DFT results

(010)-oriented monoclinic BGa₄NP₄ surface (space group #8), d_slab = 5.4 Å
functional: r2SCAN+D3(BJ)-ATM
surface energy: 0.98 J/m2

(0001)-oriented rhombohedral GeNiO₃ surface (space group #148), d_slab = 18.2 Å
functional: r2SCAN+rVV10
surface energy: 1.25 J/m2

(110)-oriented half-Heusler lithium zinc arsenide surface, d_slab = 4.2 Å
functional: PET-OMAD-S (machine-learned potential)
surface energy: 0.52 J/m2

hcp Al (space group P63/mmc), (10-11) surface, 10.9 Å film
functional: r2SCAN
surface energy: 0.98 J/m2
measured: Al (Fm-3m): mean surface energy = 1.1 J/m² (300 K, approximate)

(100)-oriented orthorhombic BeCdSe₂ surface (space group #31), d_slab = 9.7 Å
functional: PET-MAD-S 1.6 (machine-learned potential)
surface energy: 0.33 J/m2

(001)-oriented orthorhombic Freon 12 surface (space group #43)
functional: r2SCAN+rVV10
surface energy: 0.10 J/m2

AgVP2O7 (space group P21/c), (100) surface, ending in O over O and P
functional: r2SCAN+U
surface energy: 0.62 J/m2

Mn3Co3Si2 (space group R3m), (11-20) surface, 3.9 Å film
functional: PET-OMat-S (machine-learned potential)
surface energy: 2.13 J/m2

(100)-oriented tetragonal AgAlCd₂O₄ surface (space group #121), d_slab = 7.6 Å
functional: PBEsol
surface energy: 1.20 J/m2

(113)-oriented monoclinic Fe₃Pd₈ surface (space group #12)
functional: r2SCAN
surface energy: 1.60 J/m2

PdIn (space group P213), (001) surface, 5.2 Å film
functional: LDA
remark: doubtful: it includes the strain energy of another functional's geometry
surface energy: 1.25 J/m2

(103)-oriented tetragonal Ca₂HgS₄Zn surface (space group #121)
functional: r2SCAN+rVV10
surface energy: 0.55 J/m2